Simulation summary

With r2SCAN, we obtain for Ga5AlN3As3 in P3m1 a unit cell volume (Z = 1) of 198.3 Å³ and a volume per atom of 16.53 Å³.